r²SCAN run on Al3Pt12Sb (P4/mmm) finished: average imaginary part of the interband relative permittivity (800–2500 nm) = 27
r²SCAN run on Np (Pnma) finished: average imaginary part of the interband relative permittivity (800–2500 nm) = 78
r²SCAN run on In6Y5 (Immm) finished: average imaginary part of the interband relative permittivity (800–2500 nm) = 28
r²SCAN run on IrNbSi (P2_1/m) finished: average imaginary part of the interband relative permittivity (800–2500 nm) = 28